DFT results

cubic O3 Pa1 Tl1 (space group Pm-3m, No. 221), (210) slab; r2SCAN; E_surf: 0.94 J/m2
AgCuZnGeTe4 (space group I-4), (112) surface; r2SCAN; E_surf: 0.36 J/m2